compound & symmetry & method & result \\
\hline
MgPtCuIn & F$\bar{4}$3m, #216 & DFT-PBEsol & volume per atom 16.0 Å3/atom \\
Al$_{6}$As$_{5}$Sb & P$\bar{4}$m2, #115 & PET-OMat-S (machine-learned potential) & G$_{H}$ 37.24 GPa; aggregate Young's modulus Y (VRH) 93.53 GPa; C11 120.8 GPa; C12 24.48 GPa; C13 46.51 GPa; C33 97.62 GPa \\
LaYPtAg & F$\bar{4}$3m, #216 & DFT-r2SCAN & plasma frequency 4.65 eV; v$_{F}$,rms 5.55 ×10⁵ m/s; λ × ρ$_{0}$ 13.0 ×10⁻¹⁶ Ω m² \\
LiYAuGa & F$\bar{4}$3m, #216 & M06-SX & calculated E$_{g}$ 0.39 eV \\
Tb2Al & Pnma & DFT-r2SCAN & shear modulus 29.8 GPa; E-modulus 75.9 GPa; negative ratio of transverse to axial strain 0.28; ρ$_{calc}$ 7.19 g/cm3; bulk modulus 56.1 GPa; universal anisotropy index A^U 0.43 \\
SrCu$_{9}$Ge$_{4}$ & I4/mcm, #140 & DFT-r2SCAN & bulk modulus K 119 GPa \\
Li5S2Cl & P21/c & r2SCAN shifted to the HSE06 gap & direct-transition absorption onset at α = 1 × 10⁴ cm⁻¹ 5.17 eV; calculated absorption threshold measured from the band-gap energy 0.41 eV; direct-transition absorption onset at α = 10 × 10⁴ cm⁻¹ 5.78 eV; direct absorption coefficient at 589 nm 0.00 per μm; ideal solar cell efficiency for a 0.5 μm thick absorber with direct absorption only 0.0 % \\
VP4O12 & P21 & r2SCAN+U & Curie–Weiss temperature -2.9 K \\